First-principles data

r2SCAN run on tetragonal YbFe4Ge2 (space group P4_2/mnm, no. 136) (remark: metallic, and in good metals electrons carry most of the heat) finished: bulk modulus divided by modulus of rigidity = 2.41, speed of longitudinal sound waves = 4.53 km s⁻¹, transverse speed of sound = 2.34 km s⁻¹, Debye-averaged speed of sound = 2.62 km s⁻¹, Debye temp. = 315 K, κ_min = 0.84 W/m·K
r2SCAN+rVV10 run on β-CuAlCl4 finished: bulk modulus divided by modulus of rigidity = 1.78, speed of longitudinal sound waves = 3.22 km s⁻¹, transverse speed of sound = 1.83 km s⁻¹, Debye-averaged speed of sound = 2.03 km s⁻¹, Debye temp. = 211 K, κ_min = 0.47 W/m·K
r2SCAN run on CaZr4Rh5 (space group P4/mmm) (remark: metallic, and in good metals electrons carry most of the heat) finished: bulk modulus divided by modulus of rigidity = 3.09, speed of longitudinal sound waves = 4.58 km s⁻¹, transverse speed of sound = 2.18 km s⁻¹, Debye-averaged speed of sound = 2.45 km s⁻¹, Debye temp. = 276 K, κ_min = 0.71 W/m·K
r2SCAN+rVV10 run on triclinic C2H8ClN5O (space group P-1, no. 2) finished: bulk modulus divided by modulus of rigidity = 2.80, speed of longitudinal sound waves = 4.10 km s⁻¹, transverse speed of sound = 2.02 km s⁻¹, Debye-averaged speed of sound = 2.26 km s⁻¹, Debye temp. = 322 K, κ_min = 1.0 W/m·K
r2SCAN run on triclinic Y4B3C4 (space group P-1, no. 2) (remark: metallic, and in good metals electrons carry most of the heat) finished: bulk modulus divided by modulus of rigidity = 2.00, speed of longitudinal sound waves = 6.03 km s⁻¹, transverse speed of sound = 3.30 km s⁻¹, Debye-averaged speed of sound = 3.68 km s⁻¹, Debye temp. = 456 K, κ_min = 1.2 W/m·K
r2SCAN run on trigonal TaNbC (space group P3m1, no. 156) (remark: metallic, and in good metals electrons carry most of the heat) finished: bulk modulus divided by modulus of rigidity = 1.94, speed of longitudinal sound waves = 6.13 km s⁻¹, transverse speed of sound = 3.39 km s⁻¹, Debye-averaged speed of sound = 3.78 km s⁻¹, Debye temp. = 467 K, κ_min = 1.2 W/m·K
r2SCAN+rVV10 run on PtTe2 (space group P63mc) (remark: metallic, and in good metals electrons carry most of the heat) finished: bulk modulus divided by modulus of rigidity = 2.07, speed of longitudinal sound waves = 2.88 km s⁻¹, transverse speed of sound = 1.56 km s⁻¹, Debye-averaged speed of sound = 1.74 km s⁻¹, Debye temp. = 174 K, κ_min = 0.38 W/m·K
r2SCAN run on tetragonal MgHfZr2 (space group P4/mmm, no. 123) (remark: metallic, and in good metals electrons carry most of the heat) finished: bulk modulus divided by modulus of rigidity = 1.91, speed of longitudinal sound waves = 4.29 km s⁻¹, transverse speed of sound = 2.39 km s⁻¹, Debye-averaged speed of sound = 2.66 km s⁻¹, Debye temp. = 278 K, κ_min = 0.62 W/m·K
r2SCAN run on rhombohedral Ca3WO6 (space group R-3, no. 148) finished: bulk modulus divided by modulus of rigidity = 2.25, speed of longitudinal sound waves = 6.28 km s⁻¹, transverse speed of sound = 3.32 km s⁻¹, Debye-averaged speed of sound = 3.71 km s⁻¹, Debye temp. = 460 K, κ_min = 1.2 W/m·K
r2SCAN run on tetragonal Pd9InGa2 (space group P4/mmm, no. 123) (remark: metallic, and in good metals electrons carry most of the heat) finished: bulk modulus divided by modulus of rigidity = 4.40, speed of longitudinal sound waves = 4.48 km s⁻¹, transverse speed of sound = 1.87 km s⁻¹, Debye-averaged speed of sound = 2.11 km s⁻¹, Debye temp. = 255 K, κ_min = 0.75 W/m·K
r2SCAN+rVV10 run on HgIn4Te2Se (space group P2/m) (remark: metallic, and in good metals electrons carry most of the heat) finished: bulk modulus divided by modulus of rigidity = 2.98, speed of longitudinal sound waves = 2.97 km s⁻¹, transverse speed of sound = 1.43 km s⁻¹, Debye-averaged speed of sound = 1.61 km s⁻¹, Debye temp. = 158 K, κ_min = 0.36 W/m·K
r2SCAN+rVV10 run on triclinic C14H9IN2 (space group P-1, no. 2) finished: bulk modulus divided by modulus of rigidity = 2.92, speed of longitudinal sound waves = 3.11 km s⁻¹, transverse speed of sound = 1.51 km s⁻¹, Debye-averaged speed of sound = 1.69 km s⁻¹, Debye temp. = 226 K, κ_min = 0.68 W/m·K
r2SCAN run on tetragonal Sc2AsO2 (space group I4/mmm, no. 139) (remark: metallic, and in good metals electrons carry most of the heat) finished: bulk modulus divided by modulus of rigidity = 3.46, speed of longitudinal sound waves = 5.60 km s⁻¹, transverse speed of sound = 2.56 km s⁻¹, Debye-averaged speed of sound = 2.88 km s⁻¹, Debye temp. = 347 K, κ_min = 0.97 W/m·K
r2SCAN run on cubic TaMo15 (space group Pm-3m, no. 221) (remark: metallic, and in good metals electrons carry most of the heat) finished: bulk modulus divided by modulus of rigidity = 2.18, speed of longitudinal sound waves = 6.37 km s⁻¹, transverse speed of sound = 3.40 km s⁻¹, Debye-averaged speed of sound = 3.80 km s⁻¹, Debye temp. = 451 K, κ_min = 1.2 W/m·K
r2SCAN run on tetragonal BaTa4O6 (space group P4/mmm, no. 123) (remark: metallic, and in good metals electrons carry most of the heat) finished: bulk modulus divided by modulus of rigidity = 1.63, speed of longitudinal sound waves = 6.01 km s⁻¹, transverse speed of sound = 3.49 km s⁻¹, Debye-averaged speed of sound = 3.87 km s⁻¹, Debye temp. = 490 K, κ_min = 1.3 W/m·K
r2SCAN run on tetragonal Pd4CuAg (space group P4/mmm, no. 123) (remark: metallic, and in good metals electrons carry most of the heat) finished: bulk modulus divided by modulus of rigidity = 3.21, speed of longitudinal sound waves = 4.56 km s⁻¹, transverse speed of sound = 2.14 km s⁻¹, Debye-averaged speed of sound = 2.41 km s⁻¹, Debye temp. = 292 K, κ_min = 0.82 W/m·K
r2SCAN run on Y2PdS (space group Cmcm) (remark: metallic, and in good metals electrons carry most of the heat) finished: bulk modulus divided by modulus of rigidity = 2.11, speed of longitudinal sound waves = 5.02 km s⁻¹, transverse speed of sound = 2.71 km s⁻¹, Debye-averaged speed of sound = 3.02 km s⁻¹, Debye temp. = 321 K, κ_min = 0.74 W/m·K
r2SCAN run on orthorhombic FeRhIr4 (space group Pmmm, no. 47) (remark: metallic, and in good metals electrons carry most of the heat) finished: bulk modulus divided by modulus of rigidity = 1.85, speed of longitudinal sound waves = 5.40 km s⁻¹, transverse speed of sound = 3.03 km s⁻¹, Debye-averaged speed of sound = 3.37 km s⁻¹, Debye temp. = 418 K, κ_min = 1.1 W/m·K
r2SCAN run on trigonal BiMgRuO6 (space group P-31c, no. 163) finished: bulk modulus divided by modulus of rigidity = 1.99, speed of longitudinal sound waves = 5.51 km s⁻¹, transverse speed of sound = 3.02 km s⁻¹, Debye-averaged speed of sound = 3.37 km s⁻¹, Debye temp. = 439 K, κ_min = 1.2 W/m·K
r2SCAN+U+rVV10 run on hexagonal MoBr3 (space group P6_3/mcm, no. 193) finished: bulk modulus divided by modulus of rigidity = 2.30, speed of longitudinal sound waves = 2.19 km s⁻¹, transverse speed of sound = 1.15 km s⁻¹, Debye-averaged speed of sound = 1.29 km s⁻¹, Debye temp. = 124 K, κ_min = 0.26 W/m·K
r2SCAN run on Sc3CoGa5 (space group P-62m) (remark: metallic, and in good metals electrons carry most of the heat) finished: bulk modulus divided by modulus of rigidity = 1.45, speed of longitudinal sound waves = 5.78 km s⁻¹, transverse speed of sound = 3.47 km s⁻¹, Debye-averaged speed of sound = 3.84 km s⁻¹, Debye temp. = 447 K, κ_min = 1.1 W/m·K
r2SCAN run on tetragonal LaPd5InP2 (space group P4/mmm, no. 123) (remark: metallic, and in good metals electrons carry most of the heat) finished: bulk modulus divided by modulus of rigidity = 3.25, speed of longitudinal sound waves = 4.65 km s⁻¹, transverse speed of sound = 2.17 km s⁻¹, Debye-averaged speed of sound = 2.44 km s⁻¹, Debye temp. = 284 K, κ_min = 0.76 W/m·K
r2SCAN run on tetragonal ordered LaZn2Ga1.5Al0.5 (space group P-4m2, no. 115) (remark: metallic, and in good metals electrons carry most of the heat) finished: bulk modulus divided by modulus of rigidity = 1.57, speed of longitudinal sound waves = 4.73 km s⁻¹, transverse speed of sound = 2.78 km s⁻¹, Debye-averaged speed of sound = 3.08 km s⁻¹, Debye temp. = 341 K, κ_min = 0.79 W/m·K
r2SCAN run on orthorhombic CaMg2CrN4 (space group Pmn2_1, no. 31) finished: bulk modulus divided by modulus of rigidity = 2.43, speed of longitudinal sound waves = 7.72 km s⁻¹, transverse speed of sound = 3.98 km s⁻¹, Debye-averaged speed of sound = 4.45 km s⁻¹, Debye temp. = 563 K, κ_min = 1.6 W/m·K
r2SCAN+rVV10 run on trigonal Sr2CaTe3 (space group P-3m1, no. 164) finished: bulk modulus divided by modulus of rigidity = 1.57, speed of longitudinal sound waves = 3.88 km s⁻¹, transverse speed of sound = 2.28 km s⁻¹, Debye-averaged speed of sound = 2.53 km s⁻¹, Debye temp. = 229 K, κ_min = 0.44 W/m·K
r2SCAN run on La3RuPt2Sn3 (space group P-62m) (remark: metallic, and in good metals electrons carry most of the heat) finished: bulk modulus divided by modulus of rigidity = 2.44, speed of longitudinal sound waves = 3.98 km s⁻¹, transverse speed of sound = 2.05 km s⁻¹, Debye-averaged speed of sound = 2.29 km s⁻¹, Debye temp. = 238 K, κ_min = 0.55 W/m·K
r2SCAN run on monoclinic B3AsO6 (space group C2, no. 5) finished: bulk modulus divided by modulus of rigidity = 1.49, speed of longitudinal sound waves = 5.93 km s⁻¹, transverse speed of sound = 3.53 km s⁻¹, Debye-averaged speed of sound = 3.91 km s⁻¹, Debye temp. = 527 K, κ_min = 1.5 W/m·K
r2SCAN run on orthorhombic VCuZn (space group Cmme, no. 67) (remark: metallic, and in good metals electrons carry most of the heat) finished: bulk modulus divided by modulus of rigidity = 3.33, speed of longitudinal sound waves = 5.09 km s⁻¹, transverse speed of sound = 2.36 km s⁻¹, Debye-averaged speed of sound = 2.66 km s⁻¹, Debye temp. = 338 K, κ_min = 1.0 W/m·K
r2SCAN run on rhombohedral Nd2Zn15Ge2 (space group R-3m, no. 166) (remark: metallic, and in good metals electrons carry most of the heat) finished: bulk modulus divided by modulus of rigidity = 1.80, speed of longitudinal sound waves = 4.49 km s⁻¹, transverse speed of sound = 2.53 km s⁻¹, Debye-averaged speed of sound = 2.82 km s⁻¹, Debye temp. = 331 K, κ_min = 0.83 W/m·K
r2SCAN run on K2Ca2(CO3)3 (space group R3) finished: bulk modulus divided by modulus of rigidity = 2.55, speed of longitudinal sound waves = 5.34 km s⁻¹, transverse speed of sound = 2.71 km s⁻¹, Debye-averaged speed of sound = 3.04 km s⁻¹, Debye temp. = 383 K, κ_min = 1.1 W/m·K
r2SCAN run on orthorhombic U2Fe3Si5 (space group Ibam, no. 72) (remark: metallic, and in good metals electrons carry most of the heat) finished: bulk modulus divided by modulus of rigidity = 1.38, speed of longitudinal sound waves = 5.39 km s⁻¹, transverse speed of sound = 3.27 km s⁻¹, Debye-averaged speed of sound = 3.62 km s⁻¹, Debye temp. = 437 K, κ_min = 1.1 W/m·K
r2SCAN run on monoclinic Ca11Fe2N10 (space group Cm, no. 8) finished: bulk modulus divided by modulus of rigidity = 1.92, speed of longitudinal sound waves = 5.88 km s⁻¹, transverse speed of sound = 3.26 km s⁻¹, Debye-averaged speed of sound = 3.63 km s⁻¹, Debye temp. = 417 K, κ_min = 1.0 W/m·K